Computed values

- rhombohedral Ga12Al6Sn (R-3m, #166), 119Sn Mössbauer spectroscopy: r²SCAN tin isomer shift referenced to SnO2 or CaSnO3 2.23 mm/s, QS(Sn) 0.03 mm/s
- monoclinic Sr2FeTaO6 (P21/c, #14): r2SCAN+U density ρ 6.73 g cm⁻³
- KNbO3–YScO3 heterointerface, strained to PrScO3 (001): a dielectric-dependent hybrid+SOC hole barrier from KNbO3 into YScO3 0.245 eV, computed band gap of KNbO3 2.821 eV, computed band gap of YScO3 6.354 eV
- orthorhombic AgCuRhO4 (Imma, #74): HSE06 largest absolute integrated magnetization in any Rh atomic sphere 0.60 Bohr magnetons, largest absolute integrated magnetization in any Cu atomic sphere 0.56 Bohr magnetons, largest absolute integrated magnetization in any O atomic sphere 0.26 Bohr magnetons, largest absolute integrated magnetization in any Ag atomic sphere 0.19 Bohr magnetons
- monoclinic C10H24Br2GeP2 (C2/c, #15): HSE06 computed energy band gap 4.57 eV
- rhombohedral NiSc7Br12 (R-3, #148): r2SCAN+rVV10 electron effective mass in the ab plane 2.6 mₑ, electron effective mass along the c axis 1.2 mₑ
- InNb4Te4Se4 (R3m): r2SCAN+rVV10 total spin magnetic moment with spin-orbit coupling 0.99 μB per formula unit
- orthorhombic LaHgSi (Cmcm, #63): r²SCAN mean atoms-in-molecules (AIM) basin volume for La 23.2 Å^3, mean atoms-in-molecules (AIM) basin volume for Hg 29.0 Å^3, mean atoms-in-molecules (AIM) basin volume for Si 22.4 Å^3
- SrCaMg2Si2 (P-3m1): r²SCAN electric field gradient Vzz at Si 0.92 ×10²¹ V/m², Si quadrupolar asymmetry parameter ηQ 0.00
- 2H-molybdenum ditelluride (P63/mmc, #194), tellurium vacancy: HSE06 ZPL energy for hole capture by the -1 charge state 0.63 eV, lattice relaxation energy for hole capture by the -1 charge state 0.10 eV, mean phonon energy ħω for hole capture at q = -1 18 meV, lower-bound Huang-Rhys factor for capture of a hole by the defect with charge -1 5.5, classical barrier for nonradiative hole capture in charge state -1 0.75 eV, emission peak energy for radiative hole capture in charge state -1 0.54 eV
- La6PdAu2C (P21/c): r²SCAN average La Bader charge 1.27 e, average Pd Bader charge -1.56 e, average Au Bader charge -2.00 e, average C Bader charge -2.05 e
- orthorhombic TlCuThSe3 (Cmcm, #63), lead replacing thallium, growth conditions most conducive to defect formation: r2SCAN+rVV10 with HSE06 band edges formation energy (charge +1, Fermi level at VBM) -0.41 eV, formation energy (charge -1, Fermi level at VBM) 3.33 eV